{"formula": "HfAuCuZn", "sg": "F-43m", "xc": "HSE06 hybrid DFT", "compression modulus [GPa]": 139}
{"formula": "PrPtF7", "sg": "P21/c", "xc": "r2SCAN meta-GGA", "compression modulus [GPa]": 45}
{"formula": "CaMg6Ga2", "sg": "P4/mmm", "xc": "r2SCAN meta-GGA", "compression modulus [GPa]": 43}
{"formula": "triclinic C₆H₆N₄O₂", "sg": "P-1, No. 2", "xc": "r2SCAN+rVV10", "compression modulus [GPa]": 21}
{"formula": "tetragonal CrRhPt₁₄", "sg": "P4/mmm, No. 123", "xc": "r2SCAN meta-GGA", "compression modulus [GPa]": 258}
{"formula": "Mg2CdZnSe4", "sg": "Cm", "xc": "HSE06 hybrid DFT", "compression modulus [GPa]": 52}
{"formula": "tetragonal ScCrPt₄Ga₂", "sg": "P4/mmm, No. 123", "xc": "r2SCAN meta-GGA", "compression modulus [GPa]": 186}
{"formula": "orthorhombic Pt₅Sb", "sg": "Cmmm, No. 65", "xc": "r2SCAN meta-GGA", "compression modulus [GPa]": 226}
{"formula": "hexagonal TiTa₂V₂C₄As", "sg": "P6₃/mmc, No. 194", "xc": "r2SCAN meta-GGA", "compression modulus [GPa]": 249}
{"formula": "hexagonal Ru₄RhPt", "sg": "P-6m2, No. 187", "xc": "PET-MAD-S 1.6 (machine-learned potential)", "compression modulus [GPa]": 274}
{"formula": "AlInSi2S6", "sg": "P312", "xc": "r2SCAN+D3(BJ)", "compression modulus [GPa]": 40}
{"formula": "trigonal YSc₂S₃", "sg": "P-3m1, No. 164", "xc": "r2SCAN meta-GGA", "compression modulus [GPa]": 104}